Simulation summary

Compound & Space group & System & Method & Remark & Result \\
\hline
tetragonal HfTaSn & P4/nmm & - & r2SCAN meta-GGA & - & Fermi-level DOS including spin-orbit effects 0.42 per eV per atom \\
tetragonal Pd₆ZnAs & P4/mmm & - & r2SCAN meta-GGA & - & average QTAIM charge of Pd -0.13 e; average QTAIM charge of Zn 0.57 e; average QTAIM charge of As 0.21 e \\
tetragonal Ca₂PdZn & P4/mmm & - & r2SCAN meta-GGA & - & lightness in the CIE L*a*b* color space 84; a* coordinate in CIELAB color space 1; yellowness (b*) 19; C* (CIELAB color) 19 \\
tetragonal Ti₂NiIr₂AgAl₂ & P-4m2 & - & r2SCAN meta-GGA & - & titanium 3d occupation number per atom 2.9; band center ε_3d − EF of occupied Ti states -2.70 eV; nickel 3d occupation number per atom 8.8; band center ε_3d − EF of occupied Ni states -2.77 eV; iridium 5d occupation number per atom 8.1; band center ε_5d − EF of occupied Ir states -3.52 eV \\
monoclinic YCCl & C2/m & - & phonons alone in r2SCAN, at 300 K & - & electron MFP at 300 K (r²SCAN, incl. SOC correction if any) 4.5 nm; intrinsic (phonon-limited) resistivity ρe-ph at T = 300 K (r²SCAN plus SOC correction, if any) 55.22 μΩ cm \\
cubic ZrFe₂Ga & Fm-3m & at the lattice parameters of TiFe₂Ga & DFT (PBEsol) & - & minimum optical phonon frequency ω_min at the Γ point (imaginary modes negative) 242.4 cm^-1 \\
orthorhombic Mn₃Co & Cmcm & - & r2SCAN meta-GGA & - & heat of formation -0.11 eV atom⁻¹ \\
monoclinic Li₃Mg₂BrO₆ & C2/m & - & r2SCAN meta-GGA & - & energy above hull (E_hull) 109 meV atom⁻¹; atomisation energy per atom 3.90 eV atom⁻¹; D_calc 3.63 g/cm³ \\
bismuth indate (100)/potassium peroxide (110) interface & - & - & r2SCAN+rVV10 with HSE06 band edges & - & valence band step from KO to BiInO₃ -0.83 eV \\
rhombohedral Ca₃GaN₃ & R3m & - & r2SCAN meta-GGA & - & volume 16.8 Å3/atom \\
triclinic Sc₂V₃O₈(010) surface & P-1 & O-terminated, with O and ScV beneath, from the bulk band edges & r2SCAN+U & - & surface electron affinity χ 3.42 eV \\
glassy SiC₀.₃₄N₀.₆₆ (2.938 g/cc) & - & - & r2SCAN with HSE06's shift & a learned potential made the glass; this method failed a lab check: refractive index & index of refraction at 633 nm 2.631 \\